crystal, space group, theory, remark, result
HfTiPd4, "Pmma, No. 51", PET-OMat-S (machine-learned potential), doubtful: it relaxed to a cell whose proportions differ from the given one's by over 8%, unit cell volume 392.9 Å³; number of formula units Z 4
NaLiBe2P2, "P-3m1, No. 164", r²SCAN+rVV10, -, cell volume 92.11 Å³; number of formula units Z 1
NaEuPO4, I-4, r2SCAN, -, unit cell volume (14 atoms) 192.8 Å³; volume per atom 13.77 Å³
MgTe, "Pmmn, No. 59", PET-OMAD-S (machine-learned potential), -, unit cell volume 431.8 Å³; number of atoms in the cell 12
Zr3O, "R-3c, No. 167", HSE06, -, conventional cell volume (hexagonal axes) 428.0 Å³; number of formula units Z 6
Ta2Mo2AgCu3, "P4mm, No. 99", r2SCAN, -, unit-cell volume 121.6 Å³; number of atoms in the cell 8; volume per atom 15.20 Å³
Tm2GeTe4, "P1, No. 1", r²SCAN+rVV10, -, unit cell volume 2196 Å³; number of formula units Z 10; volume per atom 31.37 Å³
ordered Bi2Te1.5S1.5, "R3m, No. 160", r²SCAN+rVV10, -, "unit cell volume (hexagonal axes, 30 atoms) 909.6 Å³; volume per atom 30.32 Å³"
Ca4Ru, "Pm-3m, No. 221", HSE06, -, cell volume (5 atoms) 173.8 Å³
Nb3CrAl2C2, P3m1, PET-OMat-S (machine-learned potential), -, unit-cell volume 111.8 Å³; number of atoms in the cell 8
cubic Laves phase GdNi2, -, r2SCAN, -, conventional cell volume (Z = 8) 364.8 Å³
Sc4SbTeS3, Cm, r2SCAN, -, unit-cell volume (18 atoms) 412.5 Å³
Ta3Ag2, I4/mmm, TM, -, cell volume (10 atoms) 173.4 Å³
luberoite (Pt5Se4), -, LAK, -, conventional cell volume (18 atoms) 356.9 Å³
ZrS5, "Cmcm, No. 63", rev-vdW-DF2, -, unit-cell volume (24 atoms) 531.5 Å³
corundum-type V2O3, "R-3c, No. 167", SevenNet-l3i5 (machine-learned potential), -, volume of the unit cell (hexagonal axes) 321.8 Å³; number of atoms in the cell 30
NiCrBr4, "Pc, No. 7", r²SCAN+U+rVV10, -, volume of the conventional unit cell (12 atoms) 300.2 Å³
ZrAl4C4, R-3m, r2SCAN, -, "unit cell volume (hexagonal axes, Z = 3) 319.4 Å³"
ZrWMo4N6, "P3m1, No. 156", PBEsol, -, volume of the conventional unit cell 121.9 Å³; number of formula units Z 1
ordered Ga1.5Al1.5N2Sb, "P3m1, No. 156", LDA, -, volume of the unit cell 179.2 Å³; number of atoms in the cell 12
Ta3V, Fm-3m, PBEsol, -, unit cell volume 265.4 Å³; number of atoms in the cell 16
ZrTi4MoN6, "P3m1, No. 156", optPBE-vdW, -, cell volume V 122.3 Å³; number of atoms in the cell 12; volume per atom 10.19 Å³
penroseite (NiSe2), -, vdW-DF3-opt2, -, cell volume (12 atoms) 205.2 Å³
HfZrTiSe6, "Cm, No. 8", rev-vdW-DF2, -, unit cell volume (18 atoms) 429.5 Å³; volume per atom 23.86 Å³
RbCd4Bi3, "P4/mmm, No. 123", r2SCAN, -, cell volume V (8 atoms) 267.0 Å³
NiGe2, "Fm-3m, No. 225", MACE-MPA-0 (machine-learned potential), -, conventional cell volume 193.5 Å³; number of formula units Z 4; volume per atom 16.13 Å³
NbFeCoZn, F-43m, r2SCAN, -, volume of the unit cell 211.7 Å³; number of atoms in the cell 16
ScCu2YO4, "P-3m1, No. 164", PBEsol, -, cell volume V (8 atoms) 110.6 Å³
MnP-type GeNi, -, PET-OMAD-S (machine-learned potential), -, unit cell volume 104.8 Å³; number of atoms in the cell 8
Ni2AlGe, "P21, No. 4", r2SCAN, -, conventional cell volume 97.52 Å³; number of atoms in the cell 8; volume per atom 12.19 Å³
GeSiS3, "P21/c, No. 14", rVV10, -, unit cell volume (Z = 4) 468.1 Å³
AlCu, Cm, PBEsol, -, unit cell volume 157.2 Å³; number of atoms in the cell 12